{"compound": "SnSe2O6", "space_group": "P21/c", "method": "PBEsol", "unit-cell volume [Å³]": 271.5, "number of formula units Z": 2}
{"compound": "orthorhombic TaNbW2O8", "space_group": "Cmm2", "method": "PET-OMat-S (machine-learned potential)", "remark": "doubtful: it relaxed to a cell whose proportions differ from the given one's by over 8%", "unit-cell volume [Å³]": 302.5, "number of atoms in the cell": 24, "volume per atom [Å³]": 12.60}
{"compound": "BaNi3P2", "space_group": "C2/m", "method": "r2SCAN", "unit-cell volume [Å³]": 395.4, "number of atoms in the cell": 24}
{"compound": "CdSe", "space_group": "P42/mnm", "method": "r2SCAN0", "unit-cell volume [Å³]": 239.7, "number of atoms in the cell": 8, "volume per atom [Å³]": 29.96}
{"compound": "orthorhombic SrAgAsO4", "space_group": "Cmcm", "method": "r2SCAN", "unit-cell volume [Å³]": 425.3, "number of atoms in the cell": 28}
{"compound": "LuMgBC2", "space_group": "C2/m", "method": "r2SCAN", "unit-cell volume [Å³]": 263.0, "number of formula units Z": 4}
{"compound": "orthorhombic Li8SnGeO8", "space_group": "Amm2", "method": "HSE06", "unit-cell volume [Å³]": 360.1, "number of formula units Z": 2}
{"compound": "monoclinic Hg2InBi5", "space_group": "Cm", "method": "r2SCAN", "unit-cell volume [Å³]": 499.5, "number of atoms in the cell": 16}
{"compound": "orthorhombic ScNiAl2", "space_group": "Cmcm", "method": "PBE", "unit-cell volume [Å³]": 256.6, "number of formula units Z": 4, "volume per atom [Å³]": 16.04}
{"compound": "HfZrSe3S3", "space_group": "Pm", "method": "r2SCAN+rVV10", "unit-cell volume [Å³]": 176.0, "number of formula units Z": 1}
{"compound": "ZrN", "space_group": "P63/mmc", "method": "RPBE", "unit-cell volume (4 atoms) [Å³]": 49.11, "volume per atom [Å³]": 12.28}
{"compound": "triclinic Mg3ZnCr8F48", "space_group": "P-1", "method": "r2SCAN+U+rVV10", "unit-cell volume (60 atoms) [Å³]": 706.2}
{"compound": "orthorhombic BaLaMnF7", "space_group": "P2_12_12_1", "method": "r2SCAN+U", "unit-cell volume (Z = 4) [Å³]": 606.8, "volume per atom [Å³]": 15.17}
{"compound": "monoclinic Pb6Se5", "space_group": "C2/m", "method": "r2SCAN", "unit-cell volume [Å³]": 672.6, "number of formula units Z": 2}
{"compound": "inverse perovskite Ti3InN", "method": "r2SCAN", "unit-cell volume (5 atoms) [Å³]": 73.75, "volume per atom [Å³]": 14.75}
{"compound": "MgHg3S2Se2", "space_group": "R3m", "method": "HSEsol", "unit-cell volume (hexagonal axes) [Å³]": 499.5, "number of atoms in the cell": 24}
{"compound": "trigonal HfTa2CN2", "space_group": "P3m1", "method": "PBE", "unit-cell volume [Å³]": 67.63, "number of formula units Z": 1}
{"compound": "FeIr2Rh", "space_group": "I4/mmm", "method": "PBEsol", "unit-cell volume [Å³]": 106.3, "number of atoms in the cell": 8, "volume per atom [Å³]": 13.29}
{"compound": "coloradoite (HgTe)", "method": "rSCAN", "unit-cell volume (Z = 4) [Å³]": 285.8}
{"compound": "rhombohedral CaAg2Ga", "space_group": "R-3m", "method": "r2SCAN+D3(BJ)", "unit-cell volume (hexagonal axes, Z = 3) [Å³]": 248.6}
{"compound": "monoclinic BiVO4", "space_group": "P2_1/m", "method": "PBE", "unit-cell volume [Å³]": 196.4, "number of formula units Z": 2, "volume per atom [Å³]": 16.37}
{"compound": "tetragonal Ba2InGa3Sn4", "space_group": "P-4m2", "method": "r2SCAN", "unit-cell volume [Å³]": 283.4, "number of formula units Z": 1}
{"compound": "monoclinic WMo3N4", "space_group": "P2/m", "method": "PET-MAD-S 1.6 (machine-learned potential)", "unit-cell volume [Å³]": 79.87, "number of formula units Z": 1}
{"compound": "triclinic LiCdInTe2Se", "space_group": "P1", "method": "MACE-MPA-0 (machine-learned potential)", "unit-cell volume [Å³]": 192.7, "number of atoms in the cell": 6, "volume per atom [Å³]": 32.11}